We ran r2SCAN meta-GGA on Zr2NbIr9 (space group P4/mmm) and found that its σ$_{abs}$/V for a small spherical nanoparticle in water at λ = 400–700 nm is 7.4 μm²/μm³ and its σ$_{abs}$/V for a small spherical nanoparticle in water at λ = 700–1350 nm is 4.7 μm²/μm³.

We ran r2SCAN meta-GGA on La4CoIn3 (space group P4/mmm) and found that its σ$_{abs}$/V for a small spherical nanoparticle in water at λ = 400–700 nm is 16 μm²/μm³ and its σ$_{abs}$/V for a small spherical nanoparticle in water at λ = 700–1350 nm is 5.1 μm²/μm³.